Calculated properties

r2SCAN with spin–orbit coupling gives n-type conduction in C8H8CaO8 (P-1, no. 2) a highest power factor over relaxation time (300 K) of 4.7 ×10¹⁰ W/(m K² s), a highest power factor over relaxation time (600 K) of 9.9 ×10¹⁰ W/(m K² s) and a highest power factor over relaxation time (900 K) of 13 ×10¹⁰ W/(m K² s).